DFT results

Calculations on La5Mo2O12 in C2/m with r²SCAN+rVV10 yield a cell volume V (38 atoms) of 576.1 Å³ and a volume per atom of 15.16 Å³. With r²SCAN+rVV10, we obtain for BiSb3Se6 in P2_1/m a unit cell volume (Z = 2) of 568.2 Å³. With r²SCAN+rVV10, we obtain for In2ClF in P21/m a unit cell volume (8 atoms) of 195.0 Å³. With DFT-r2SCAN, we obtain for Mg3PdAl5 in P-62m a cell volume of 159.8 Å³, a number of atoms in the cell of 9 and a volume per atom of 17.76 Å³. Calculations on Ti4NiGaN2 in P-6m2 with PET-OMat-S (machine-learned potential) yield a unit cell volume of 100.2 Å³ and a number of atoms in the cell of 8. With GFN1-xTB (tight binding), we obtain for NiSi2 in Fm-3m a unit-cell volume of 179.5 Å³ and a number of atoms in the cell of 12. With DFT-PBEsol, we obtain for TlSe-type KInS2 in I4/mcm a volume of the conventional unit cell (16 atoms) of 394.8 Å³. With rigid-ion Morse (force field), we obtain for α-quartz GeO2 in P3221 a unit-cell volume of 149.6 Å³, a number of atoms in the cell of 9 and a volume per atom of 16.62 Å³.